Computed values

When Au<sub>2</sub>AgPd in No. 225 is calculated with r²SCAN, the first-neighbor distance r(Ag–Au) is 2.80 angstrom and the first-neighbor distance r(Pd–Au) is 2.80 angstrom.

We ran r2SCAN+rVV10 on NbTa<sub>2</sub>Se<sub>4</sub>S<sub>2</sub> in No. 156 and found that its first-neighbor distance r(Nb–S) is 2.50 angstrom and its first-neighbor distance r(Ta–Se) is 2.59 angstrom.

We ran r2SCAN+rVV10 on ScLa<sub>2</sub>Sb<sub>3</sub> in No. 12 and found that its first-neighbor distance r(Sc–Sb) is 3.03 angstrom and its first-neighbor distance r(La–Sb) is 3.16 angstrom.

When TlGaCl4 in Pnma is calculated with r2SCAN+rVV10, the first-neighbor distance r(Ga–Cl) is 2.17 angstrom and the first-neighbor distance r(Tl–Cl) is 3.25 angstrom.

When AgSrBa<sub>3</sub> in No. 11 is calculated with r²SCAN, the first-neighbor distance r(Sr–Ag) is 3.22 angstrom and the first-neighbor distance r(Ba–Ag) is 3.39 angstrom.

We ran r2SCAN+rVV10 on GdRbSiS<sub>4</sub> in No. 62 and found that its first-neighbor distance r(Si–S) is 2.10 angstrom, its first-neighbor distance r(Gd–S) is 2.78 angstrom and its first-neighbor distance r(Rb–S) is 3.25 angstrom.

When LaOF in Pnma is calculated with r²SCAN, the first-neighbor distance r(La–O) is 2.42 angstrom and the first-neighbor distance r(La–F) is 2.52 angstrom.

We ran r²SCAN on Ru<sub>2</sub>TaHf<sub>3</sub> in No. 123 and found that its first-neighbor distance r(Hf–Ru) is 2.79 angstrom and its first-neighbor distance r(Hf–Ta) is 2.98 angstrom.

When Fr2YInBr6 in Fm-3m is calculated with r2SCAN+rVV10, the first-neighbor distance r(Y–Br) is 2.77 angstrom, the first-neighbor distance r(In–Br) is 3.09 angstrom and the first-neighbor distance r(Fr–Br) is 4.15 angstrom.

We ran r²SCAN on CoPd2Se4 in Imma and found that its first-neighbor distance r(Co–Se) is 2.38 angstrom and its first-neighbor distance r(Pd–Se) is 2.44 angstrom.

We ran r²SCAN on Ba2InSn in P21/m and found that its first-neighbor distance r(In–Sn) is 3.02 angstrom and its first-neighbor distance r(Ba–Sn) is 3.65 angstrom.

We ran r2SCAN+rVV10 on BaSeF in No. 12 and found that its nearest-neighbour Se–Se distance is 2.37 angstrom and its first-neighbor distance r(Ba–F) is 2.66 angstrom.

When Sn<sub>2</sub>K<sub>2</sub>Si<sub>2</sub>O<sub>7</sub> in No. 164 is calculated with r²SCAN, the first-neighbor distance r(Si–O) is 1.63 angstrom, the first-neighbor distance r(Sn–O) is 2.08 angstrom and the first-neighbor distance r(K–O) is 2.88 angstrom.

When LiMnC in Fddd is calculated with r²SCAN, the first-neighbor distance r(Mn–C) is 1.97 angstrom and the first-neighbor distance r(Li–C) is 2.11 angstrom.

When ThRu3Si2 in P6/mmm is calculated with r²SCAN, the first-neighbor distance r(Ru–Si) is 2.42 angstrom and the first-neighbor distance r(Th–Si) is 3.25 angstrom.

When Sn<sub>4</sub>PtIr<sub>3</sub>Mg<sub>2</sub> in No. 115 is calculated with r²SCAN, the first-neighbor distance r(Ir–Sn) is 2.59 angstrom, the first-neighbor distance r(Pt–Sn) is 2.64 angstrom and the first-neighbor distance r(Mg–Ir) is 3.10 angstrom.

When Sc<sub>3</sub>OS in No. 63 is calculated with r²SCAN, the first-neighbor distance r(Sc–O) is 2.20 angstrom and the first-neighbor distance r(Sc–S) is 2.54 angstrom.

We ran r²SCAN on π-Ni<sub>2</sub>Cr<sub>3</sub>N and found that its first-neighbor distance r(Cr–N) is 1.99 angstrom and its nearest-neighbour Ni–Ni distance is 2.36 angstrom.

When ScNbPt2Sn2 in Pmn21 is calculated with r²SCAN, the first-neighbor distance r(Nb–Pt) is 2.60 angstrom, the first-neighbor distance r(Pt–Sn) is 2.69 angstrom and the first-neighbor distance r(Sc–Pt) is 2.75 angstrom.

When Pd<sub>6</sub>Fe<sub>2</sub>V in No. 69 is calculated with r²SCAN, the first-neighbor distance r(Fe–Pd) is 2.62 angstrom and the first-neighbor distance r(V–Pd) is 2.64 angstrom.

When FrAs<sub>4</sub>O<sub>6</sub>Cl in No. 191 is calculated with r2SCAN+rVV10, the first-neighbor distance r(As–O) is 1.80 angstrom, the first-neighbor distance r(Fr–O) is 3.33 angstrom and the first-neighbor distance r(As–Cl) is 3.53 angstrom.

We ran r²SCAN on Sr<sub>2</sub>Pb<sub>2</sub>Cu<sub>3</sub>CmO<sub>8</sub> in No. 10 and found that its first-neighbor distance r(Cu–O) is 1.85 angstrom, its first-neighbor distance r(Pb–O) is 2.16 angstrom, its Cm–O nearest-neighbor distance is 2.46 angstrom and its first-neighbor distance r(Sr–O) is 2.59 angstrom.

We ran r2SCAN+rVV10 on C<sub>4</sub>H<sub>5</sub>N<sub>3</sub>S in No. 2 and found that its first-neighbor distance r(H–N) is 1.03 angstrom, its first-neighbor distance r(C–H) is 1.08 angstrom, its first-neighbor distance r(C–N) is 1.17 angstrom and its first-neighbor distance r(C–S) is 1.75 angstrom.

We ran r2SCAN+rVV10 on C<sub>32</sub>H<sub>30</sub>Cu<sub>2</sub>N<sub>6</sub>O<sub>6</sub> in No. 2 and found that its first-neighbor distance r(H–C) is 1.08 angstrom, its first-neighbor distance r(H–O) is 1.20 angstrom, its first-neighbor distance r(C–O) is 1.29 angstrom, its first-neighbor distance r(N–C) is 1.30 angstrom, its nearest-neighbour C–C distance is 1.38 angstrom and its first-neighbor distance r(Cu–O) is 1.87 angstrom.

We ran r²SCAN on Nb<sub>3</sub>PbS<sub>6</sub> in No. 193 and found that its first-neighbor distance r(Nb–S) is 2.48 angstrom and its first-neighbor distance r(Pb–S) is 2.93 angstrom.

When Rh<sub>2</sub>NbZr<sub>6</sub> in No. 12 is calculated with r²SCAN, the first-neighbor distance r(Zr–Rh) is 2.72 angstrom and the first-neighbor distance r(Zr–Nb) is 2.92 angstrom.

When RhLi<sub>2</sub>Rb<sub>3</sub>F<sub>9</sub> in No. 164 is calculated with r²SCAN, the first-neighbor distance r(Li–F) is 1.83 angstrom, the first-neighbor distance r(Rh–F) is 1.92 angstrom and the first-neighbor distance r(Rb–F) is 2.89 angstrom.

We ran r2SCAN+U on Magnéli phase W<sub>10</sub>O<sub>29</sub> and found that its first-neighbor distance r(W–O) is 1.75 angstrom.

When Ba2BiCu2S5 in C2/m is calculated with r²SCAN, the first-neighbor distance r(Cu–S) is 2.26 angstrom, the first-neighbor distance r(Bi–S) is 2.82 angstrom and the first-neighbor distance r(Ba–S) is 3.14 angstrom.

When NbHfTe<sub>4</sub> in No. 12 is calculated with r2SCAN+rVV10, the first-neighbor distance r(Nb–Te) is 2.82 angstrom and the first-neighbor distance r(Hf–Te) is 2.86 angstrom.

When La3Sc4Ga4 in Immm is calculated with r²SCAN, the nearest-neighbour Ga–Ga distance is 2.79 angstrom, the first-neighbor distance r(Sc–Ga) is 2.86 angstrom and the first-neighbor distance r(La–Ga) is 3.24 angstrom.

When NbSeS in No. 160 is calculated with r2SCAN+rVV10, the first-neighbor distance r(Nb–S) is 2.48 angstrom and the first-neighbor distance r(Nb–Se) is 2.61 angstrom.